Calculated properties

- Ti6PtGa in Pm-3: DFT-r2SCAN energy of formation -0.51 eV per atom
- ZnCrSiO5 in P-1: r²SCAN+U mean electron mass 1.90 electron masses
- SnBiSbO6 in No. 149: r²SCAN + SOC valence spin splitting 1 meV, conduction spin splitting 5 meV, conduction spin splitting coefficient α 0.17 eV Å
- AgSc3C in No. 140: DFT-r2SCAN net moment 0.06 μB per atom
- V2ScO6 in No. 8: r²SCAN+U+rVV10 volume 12.8 Å³ per atom
- Mg3Zn4Te7 in R3m: r²SCAN+D3(BJ) theoretical smallest direct gap 1.912 eV
- AlGaPtPd in No. 4: DFT-r2SCAN bulk modulus 180 GPa
- Sn4MnTe5 in No. 79: r²SCAN+rVV10 shear modulus 26.8 GPa, Young's modulus 66.3 GPa, Poisson ratio 0.24, density 6.38 g/cm³, hydrostatic bulk modulus 41.8 GPa, universal anisotropy index 1.9
- Ra2Ba2O7 in No. 65: r²SCAN+rVV10 net moment 0.00 μB per atom
- Al7Cu5La in No. 44: DFT-r2SCAN plasma frequency 4.64 eV, rms Fermi velocity 7.14 ×10⁵ m/s, resistivity times mean free path 17.2 ×10⁻¹⁶ Ω m², lowest plasma frequency 4.16 eV, highest plasma frequency 5.30 eV, resistivity times mean free path along best axis 13.2 ×10⁻¹⁶ Ω m²
- Lu2BaS4 in No. 62, at 300 K: DFT-r2SCAN cubic forces at classical thermal displacements percent of harmonic 17, four phonon percent of heat carrying phonons scattering 4, tunnelling percent of conductivity 5
- R-3m Sb(0001) on Fm-3m GeTe(111): r²SCAN+rVV10 (remark: this method failed a lab check: work of separation) work of separation 0.58 J/m²
- Pt5Mn (100) in No. 65, 7.7 Å film: DFT (LDA) density of states within about 0.2 eV of the Fermi level 1.166 states/eV per atom, spin polarisation near the Fermi level 25.63 %, largest spin moment on one atom 4.042 μB
- ZnZr2Y in No. 99, neutral Zn-site vacancy, 32-atom cell, from the pure elements: DFT-PBEsol defect formation energy 1.32 eV
- HgSO4 in Pmn21, electrons: r²SCAN + SOC Seebeck coefficient at 900 K (doping 1e+18 per cm³) -516 μV/K, Seebeck coefficient at 900 K (doping 1e+19 per cm³) -320 μV/K, Seebeck coefficient at 900 K (doping 1e+20 per cm³) -142 μV/K
- PtZr4Ge in No. 97: DFT-PBEsol lowest optical phonon at the zone centre (negative if imaginary) 89.35 cm⁻¹, resistivity from phonons at 300 K (in the basal plane) 98.12 μΩ cm, resistivity from phonons at 300 K (along c) 69.73 μΩ cm, electron-phonon coupling constant λ 0.595, electrons' mean free path at 300 K 2.005 nm
- FeTh8S17 in C2/m: DFT-r2SCAN net moment 0.00 μB per atom
- PdTlKBr4 in No. 47: r²SCAN + SOC valence spin splitting 0.00 meV, valence spin splitting coefficient α 0.00 eV Å, conduction spin splitting 0.00 meV, conduction spin splitting coefficient α 0.00 eV Å
- Nb3NiSe6 in No. 182, Se 3d XPS peak, reference: 2H-NbSe2, in space group 194: DFT-r2SCAN binding energy from the Fermi level 53.71 eV, binding energy shift 0.61 eV, initial state part of the shift 0.48 eV, screening part of the shift 0.13 eV
- KGaSiS4 in I-4: DD-RSH-CAM theoretical band gap 5.28 eV
- CdTlSbBr6 in No. 149: DFT-HSE06 theoretical band gap 3.32 eV
- SrMg(110) grown on SrSb2O6(10-11): r²SCAN+rVV10 (remark: this method failed a lab check: work of separation) work of separation 3.73 J/m²
- MgRuRh6 in P4/mmm: DFT-r2SCAN plasma frequency 5.65 eV, rms Fermi velocity 4.47 ×10⁵ m/s, resistivity times mean free path 7.40 ×10⁻¹⁶ Ω m², lowest plasma frequency 4.28 eV, highest plasma frequency 6.23 eV, resistivity times mean free path along best axis 6.15 ×10⁻¹⁶ Ω m²
- TlNdS2 in R-3m, interstitial S, in the growth that favours it most: r²SCAN+rVV10 with HSE06 band edges (remark: further charges may be stable) formation energy with Fermi level at valence band top (charge 0) 1.34 eV, formation energy with Fermi level at valence band top (charge -2) 3.68 eV
- AlCo3Y2 in No. 166: r²SCAN + SOC orbital moments (spins along c, Co) 0.079 μB, orbital moments (spins along a, Co) 0.078 μB
- MnFeTe2 in P-4m2: r²SCAN+rVV10 (remark: has imaginary modes; without LO-TO splitting) top optical phonon 245 cm⁻¹
- Al2TeO6 (130) in No. 60: DFT-r2SCAN surface energy 1.75 J/m²
- SnPtO4 in No. 109, p-type carriers: r²SCAN + SOC (remark: The undoped crystal's own electrons and holes change the coefficient by 10 μV/K or more up to 10¹⁸ per cm³ at 900 K, and the second set's often at heavier doping and lower temperature too. Those values hang on the gap, and on giving electrons and holes the same relaxation time. r2SCAN usually makes a gap too narrow. HSE06 gives these bands a gap of 2.63 eV) highest power factor over relaxation time (300 K) 14 ×10¹⁰ W/(m K² s), highest power factor over relaxation time (600 K) 19 ×10¹⁰ W/(m K² s), highest power factor over relaxation time (900 K) 20 ×10¹⁰ W/(m K² s)
- AcHoO3 in No. 62: DFT-HSE06 (remark: 4f levels left out) theoretical band gap 5.82 eV
- Zn14GaAl in P4/mmm: DFT-r2SCAN (remark: elastically unstable) elastic constant (C11) 91.9 GPa, elastic constant (C12) 108 GPa, elastic constant (C13) 58.6 GPa, elastic constant (C33) 142 GPa, elastic constant (C44) -3.6 GPa, elastic constant (C66) 44.3 GPa
- ScBiS3 in No. 161: DFT-r2SCAN energy of formation -1.27 eV per atom
- AuBa2Ge3 in No. 187: DFT-r2SCAN states at Fermi level with spin-orbit coupling 0.62 per eV per atom